- MnP-type platinum silicide: DFT (PBEsol) unit-cell volume 119.6 Å³, number of formula units Z 4
- intermetallic YCu4Zn4Ga4 in No. 139: DFT (r2SCAN) unit-cell volume 378.0 Å³, number of formula units Z 2